According to vdW-DF-C09, LaFCl2 (P63/mmc) (-1.6% biaxial strain in the (0001) plane) has an elastic strain energy of 6.741 meV/atom and a mean in-plane normal stress in the tension-positive convention of -3.023 GPa.